monoclinic Ag1 Br6 K2 Sb1 (P2$_1$/c) | r²SCAN+rVV10 | mean Bader atomic volume of potassium: 21.7 Å^3 | mean Bader atomic volume of silver: 19.7 Å^3 | mean Bader atomic volume of antimony: 20.5 Å^3 | mean Bader atomic volume of bromine: 38.1 Å^3
orthorhombic Cl3 H1 K4 (Cmmm) | r²SCAN+rVV10 | per-atom electron population of the occupied K(3p) states: 6.0 | occupied K 3p band center relative to the valence band maximum: -12.80 eV | per-atom electron population of the occupied H(1s) states: 1.6 | occupied H 1s band center relative to the valence band maximum: -0.16 eV | per-atom electron population of the occupied Cl(3p) states: 5.8 | occupied Cl 3p band center relative to the valence band maximum: -2.47 eV
delafossite AgScO$_2$ (R$\bar{3}$m) | r²SCAN | energy above the ground-state hull: 0.0 meV atom⁻¹ | E$_{coh}$: 5.64 eV per atom | crystallographic density D$_x$: 5.57 g cm⁻³
tetragonal CaAu$_2$O$_4$ (calcium gold oxide) (I4$_1$/a), mobile electrons | r²SCAN + SOC | S at carrier concentration 1e+18 cm⁻³ and T = 600 K: -707 μV K⁻¹ | S at carrier concentration 1e+19 cm⁻³ and T = 600 K: -509 μV K⁻¹ | S at carrier concentration 1e+20 cm⁻³ and T = 600 K: -312 μV K⁻¹ | S at carrier concentration 1e+21 cm⁻³ and T = 600 K: -126 μV K⁻¹